PuOSe (P4/nmm)
functional: r²SCAN
average partial charge on plutonium by Bader partitioning: 2.16 e
average partial charge on oxygen by Bader partitioning: -1.25 e
average partial charge on selenium by Bader partitioning: -0.91 e

Mg₂CuZn (P4/mmm)
functional: r²SCAN
average partial charge on magnesium by Bader partitioning: 1.55 e
average partial charge on copper by Bader partitioning: -1.70 e
average partial charge on zinc by Bader partitioning: -1.40 e

CaBe2Ge2-type PrNi₂As₂
functional: r²SCAN
average partial charge on praseodymium by Bader partitioning: 1.60 e
average partial charge on nickel by Bader partitioning: -0.15 e
average partial charge on arsenic by Bader partitioning: -0.65 e

RbHgSbSe3 (P21/c)
functional: r2SCAN+rVV10
average partial charge on rubidium by Bader partitioning: 0.82 e
average partial charge on mercury by Bader partitioning: 0.33 e
average partial charge on antimony by Bader partitioning: 1.01 e
average partial charge on selenium by Bader partitioning: -0.72 e